First-principles data

Q: What does r2SCAN+rVV10 give for the Sr2ScGaTe5 (010) surface (Cmc21, #36) (ScTe-terminated, with Te beneath)?
A: The displacement of surface scandium atoms away from the middle of the slab is -0.37 Å and the displacement of surface tellurium atoms away from the middle of the slab is 0.10 Å.

Task: estimate the r²SCAN result for the DyP5 (10-2) surface (P21/m, #11) (terminated by half a plane of P, with DyP2 beneath).
Answer: displacement of surface phosphorus atoms away from the middle of the slab 0.02 Å